First-principles data

According to HSE06 + spin-orbit coupling, ZrTiSe4 (P2/m) has an intrinsic S at T = 300 K (DOS scattering model) of 360 uV/K, an intrinsic S at T = 600 K (DOS scattering model) of 208 uV/K and an intrinsic S at T = 900 K (DOS scattering model) of 159 uV/K.

At the r²SCAN + spin-orbit coupling level, Na2CS3 (C2/c) shows an intrinsic S at T = 900 K (DOS scattering model) of -516 uV/K.

At the HSE06 + spin-orbit coupling level, Cu3AsS4 (I-42m) shows an intrinsic S at T = 600 K (DOS scattering model) of -416 uV/K and an intrinsic S at T = 900 K (DOS scattering model) of -251 uV/K.

At the r²SCAN + spin-orbit coupling level, Pb3SnTe4 (P4/mmm) (remark: The undoped crystal's own electrons and holes change the coefficient by 10 μV/K or more up to 10¹⁹ per cm³ at 300 K, up to 10¹⁹ at 600 K and up to 10²⁰ at 900 K, and the second set's often at heavier doping and lower temperature too. Those values, of which some even have their sign reversed, hang on the gap, and on giving electrons and holes the same relaxation time. r2SCAN usually makes a gap too narrow. HSE06 gives these bands a gap of 0.06 eV) shows an intrinsic S at T = 600 K (DOS scattering model) of -65 uV/K and an intrinsic S at T = 900 K (DOS scattering model) of -56 uV/K.